Simulation summary

1. Pb2O3 in P21/c: BEEF-vdW calculated bandgap energy 1.1 eV
2. KLiCdO2 in C2/m: LMBJ calculated bandgap energy 3.3 eV